Simulation summary

* Bi2Pd7SbAs2 (space group I4/mmm): r²SCAN closest Pd–As contact distance 2.42 Å, closest Pd–Bi contact distance 2.79 Å, closest Pd–Sb contact distance 2.81 Å
* titanium ditelluride (space group P63/mmc): r²SCAN+rVV10+SOC density of states within about 0.2 eV of the Fermi energy 0.575 states/eV per atom
* WMoSe4 (space group P-6m2), at 300 K: r²SCAN+rVV10 phonon thermal conductivity 35 W m⁻¹ K⁻¹, monoisotopic lattice thermal conductivity 38 W m⁻¹ K⁻¹, lattice thermal conductivity κL for 100 nm grains 15 W m⁻¹ K⁻¹, thermal diffusivity α (lattice only) 19 mm²/s, CV 1.85 MJ/(m³ K), anharmonic linewidth/frequency (heat-capacity-weighted, %) 0.26
* PbZnCaAs2 (space group R-3m): rev-vdW-DF2 magnetic moment 0.00 μB/atom
* HgLiRb2Cl5 (space group Cmc21): r²SCAN+rVV10 convex hull distance ΔE_hull 20 meV atom⁻¹, cohesion energy 2.96 eV atom⁻¹, ρ 3.71 g/cm³, ΔEf with SOC -1.780 eV atom⁻¹
* ThNa3Br7 (space group Cm): r²SCAN+rVV10 convex hull distance ΔE_hull 57 meV atom⁻¹, cohesion energy 3.65 eV atom⁻¹, ρ 3.90 g/cm³, ΔEf with SOC -1.821 eV atom⁻¹
* half-Heusler ScNiSb (space group F-43m), (110) surface, 12.8 Å film: LDA (remark: doubtful: it includes the strain energy of another functional's geometry) surface energy γ 1.80 J m⁻²
* V3S2 (space group I4/mmm): r²SCAN+rVV10 density of states within about 0.2 eV of the Fermi energy 0.667 states/eV per atom